Computed values

According to r2SCAN, Ni8SnAs2 (P-1) has a unit-cell volume of 134.0 Å³ and a number of atoms in the cell of 11.
At the r2SCAN level, HfPd6Al (P4/mmm) shows a volume of the conventional unit cell of 121.4 Å³ and a number of atoms in the cell of 8.
At the r2SCAN level, NaPr2NbO6 (P21/c) shows a unit cell volume (Z = 2) of 271.4 Å³.
At the PET-OMATPES (a learned potential that was trained on r2SCAN), at its own relaxed structure and not DFT's level, Zr5Ge3 (P63/mcm) shows a conventional cell volume (16 atoms) of 317.0 Å³ and a volume per atom of 19.81 Å³.